When the (010) Rb2Se5 surface (C2/m, no. 12) (17.0 Å thick layer) is calculated with HSE12, the surface electron affinity is 2.96 eV.
We ran HSE06 hybrid DFT on the (31-42) surface of Sr6CaSn(BO3)6 (R-3) (ending in Sr (out of Sr3B3O5) over O, half a plane of O, half a plane of O, Sr2B3O5 (out of Sr3B3O5) and O, from the bulk band edges) and found that its surface electron affinity is 0.58 eV.
We ran r2SCAN+rVV10 on the (114) alpha-mercuric iodide surface (P4_2/nmc, no. 137) (half a layer of I termination above half a layer of Hg, half a layer of I and I, from the bulk band edges) and found that its surface electron affinity is 4.91 eV.
We ran r2SCAN+rVV10 on the (10-2) RbBiSiS4 surface (P2_1/c, no. 14) (Bi termination above 2 S, from the bulk band edges) and found that its surface electron affinity is 3.42 eV.